DFT results

| Compound | Space group | Functional | Remark | Result |
|---|---|---|---|---|
| trigonal potassium erbium tin iodide KErSnI₆ | #149 | r2SCAN+rVV10 | - | hole eff. mass (ab plane) 3.9 m_e; m*h,∥c 2.5 m_e |
| orthorhombic La₁₂Si₅Bi | #71 | r²SCAN | metallic, and in good metals electrons carry most of the heat | Pugh's ratio B/G 2.17; longitudinal speed of sound 3.49 km s⁻¹; transverse wave speed cT 1.87 km s⁻¹; vm 2.09 km s⁻¹; Debye characteristic temperature 198 K; theoretical minimum κL 0.41 W/mK |
| monoclinic Li₂Cr(AsO₄)(CO₃) | #11 | r2SCAN+U | - | atomic volume 11.4 Å3/atom |
| Sc8CoPd2 | C2/m | r²SCAN | - | magnetic moment 0.02 μB/atom |